DFT results

Q: What does PBEsol give for SbB₄N₅ (space group I-4)?
A: The ρ is 5.120 g/cm^3, the mean nearest-neighbor separation is 1.642 Å, the lattice constant a is 6.095 Å, the cell parameter along the c axis is 4.103 Å and the average nearest-neighbor distance at the 4-coordinate Sb site is 2.176 Å.

Task: estimate the r2SCAN result for BaVSeS₂ (space group Amm2).
Answer: ρ 4.69 g/cm^3

Q: What does r2SCAN+U give for zircon-type ScVO4 (space group I41/amd)?
A: The ρ is 3.77 g/cm^3 and the energy above the convex hull of competing phases is -53 meV per atom.
Experiment gives it a density of 3600 kg/m³.

Q: What does HSEsol give for KBa₁₆Ag₁₅Sb₁₅P (space group P-6m2)?
A: The ρ is 6.44 g/cm^3 and the energy above the convex hull of competing phases is 37 meV per atom.

Q: What does r2SCAN+rVV10 give for ZnCr2ZrSe6 (space group Imma)?
A: The ρ is 5.48 g/cm^3, the energy above the convex hull of competing phases is 33 meV per atom and the cohesive energy (E_coh) is 4.18 eV/atom.

Task: estimate the r2SCAN+rVV10 result for NbCu₃Po₄ (space group P-43m).
Answer: ρ 8.46 g/cm^3 and cohesive energy (E_coh) 3.70 eV/atom

Task: estimate the r2SCAN result for BOF (space group Pca2₁).
Answer: ρ 2.65 g/cm^3, energy above the convex hull of competing phases -16 meV per atom and cohesive energy (E_coh) 6.06 eV/atom

Q: What does r2SCAN give for Co6Ge2P (space group P-62m)?
A: The ρ is 8.53 g/cm^3.

Q: What does r2SCAN give for Au3GaAl (space group Pmmn)?
A: The ρ is 12.8 g/cm^3.

Q: What does r2SCAN give for NpBC (space group Cmcm)?
A: The ρ is 11.46 g/cm^3, the energy above the convex hull of competing phases is -27 meV per atom, the cohesive energy (E_coh) is 6.53 eV/atom and the electronic density of states at the Fermi level N(EF) is 0.26 per eV per atom.

Task: estimate the r2SCAN+rVV10 result for amorphous Ge₀.₂Te₀.₃₂Se₀.₄₈ (remark: a learned potential made the glass).
Answer: mass density 4.72 g/cm^3

Task: estimate the r2SCAN result for CrRu₂Ga (space group Fm-3m).
Answer: ρ 10.16 g/cm^3

Task: estimate the r2SCAN result for Mn₃WO₆ (space group R-3).
Answer: ρ 6.31 g/cm^3, energy above the convex hull of competing phases 29 meV per atom and cohesive energy (E_coh) 5.59 eV/atom

Q: What does r2SCAN+rVV10 give for amorphous Ge23Sb23Ga13Se41 (remark: a learned potential made the glass)?
A: The mass density is 5.13 g/cm^3.

Q: What does r2SCAN give for CuZn2GaTe4 (space group I-42m)?
A: The ρ is 5.76 g/cm^3, the energy above the convex hull of competing phases is 5 meV per atom and the cohesive energy (E_coh) is 2.80 eV/atom.

Q: What does r2SCAN+rVV10 give for amorphous Si₀.₅₂Al₀.₃₆B₀.₁₂O₁.₇₆ (remark: a learned potential made the glass)?
A: The mass density is 2.351 g/cm^3, the tensile modulus is 75.040 GPa, the cation coordination number (mean) is 3.986, the average bond length d_avg is 1.661 Å and the energy of formation is -2.953 eV/atom.

Task: estimate the r2SCAN result for Li₄MnFe₃(BO₃)₄ (space group P1).
Answer: ρ 3.51 g/cm^3, energy above the convex hull of competing phases 64 meV per atom and cohesive energy (E_coh) 5.60 eV/atom

Q: What does r2SCAN give for Y₆CoSn₂ (space group Imm2)?
A: The ρ is 5.56 g/cm^3.

Q: What does r2SCAN give for wurtzite AlP?
A: The ρ is 2.34 g/cm^3, the energy above the convex hull of competing phases is 5 meV per atom and the cohesive energy (E_coh) is 4.23 eV/atom.
As measured, AlP (F-43m) has a cohesive energy of 193 kcal/mol, or 4.18 eV per atom. As measured, AlP (cubic, F-43m) has a density of 2.4 g/cm³ (300 K).

Q: What does r2SCAN give for V3AlH (space group P42/mnm)?
A: The ρ is 5.24 g/cm^3, the energy above the convex hull of competing phases is 37 meV per atom, the cohesive energy (E_coh) is 4.24 eV/atom and the electronic density of states at the Fermi level N(EF) is 0.91 per eV per atom.

Task: estimate the r2SCAN+U result for BaLaMgF₇ (space group P-1) (NSP calculation).
Answer: ρ 4.92 g/cm^3

Q: What does PBEsol give for Ca2YC6 (space group I4/mmm)?
A: The ρ is 3.08 g/cm^3, the energy above the convex hull of competing phases is 178 meV per atom and the electronic density of states at the Fermi level N(EF) is 0.14 per eV per atom.

Task: estimate the r2SCAN+rVV10 result for Ba₂VS₄ (space group P2₁/m).
Answer: ρ 3.99 g/cm^3

Task: estimate the r2SCAN result for Sc₂ZrAu₃ (space group P2/m).
Answer: ρ 11 g/cm^3

Q: What does r2SCAN give for Sm₂FeGe₄ (space group Amm2)?
A: The ρ is 7.50 g/cm^3, the energy above the convex hull of competing phases is 24 meV per atom and the electronic density of states at the Fermi level N(EF) is 0.41 per eV per atom.

Task: estimate the r2SCAN+rVV10 result for amorphous zirconium scandium hafnium oxynitride (Sc/(Zr+Sc+Hf) = 0.21, Hf/(Zr+Sc+Hf) = 0.12, N/(N+O) = 0.49) (remark: a learned potential made the glass).
Answer: mass density 5.75 g/cm^3

Task: estimate the r2SCAN result for amorphous Fe₀.₅₆Y₀.₂B₀.₂₄ (remark: a learned potential made the glass).
Answer: mass density 6.07 g/cm^3

Task: estimate the r2SCAN result for ceria (CeO₂) (space group Fm-3m) (+1.5% uniaxial strain parallel to [001]).
Answer: ρ 7.062 g/cm^3, mean nearest-neighbor separation 2.360 Å, shortest center-to-vertex distance in the Ce coordination polyhedron 2.360 Å, distance from cerium to the furthest atom in its first coordination sphere 2.360 Å and strain averaged over the two transverse directions -0.333 %
Experimentally, unstrained CeO2 (Fm-3m) has a density of 7.13 g/cm³ (298 K).

Q: What does r2SCAN give for MgSnN₂ (space group R-3m)?
A: The ρ is 6.34 g/cm^3 and the cohesive energy (E_coh) is 4.07 eV/atom.

Task: estimate the r2SCAN result for Li15Nb16O48 (space group R3).
Answer: ρ 4.62 g/cm^3, energy above the convex hull of competing phases 24 meV per atom, cohesive energy (E_coh) 6.09 eV/atom and electronic density of states at the Fermi level N(EF) 0.21 per eV per atom

Task: estimate the r2SCAN result for amorphous Co₀.₇₉P₀.₂₁ (remark: a learned potential made the glass).
Answer: mass density 8.099 g/cm^3, average CN 11.935, average bond length d_avg 2.474 Å and energy of formation -0.112 eV/atom

Q: What does r2SCAN give for BaNb₂O₆ (space group C222₁)?
A: The ρ is 5.61 g/cm^3, the energy above the convex hull of competing phases is 7 meV per atom and the cohesive energy (E_coh) is 6.66 eV/atom.
Experiment gives BaNb2O6 (orthorhombic) a density of 5.44 g/cm³ (298 K).